Calculated properties

At the PBEsol+DMFT level, CoScZn (space group No. 74) shows an electronic heat capacity coefficient γ of 5.400 mJ/(mol K²).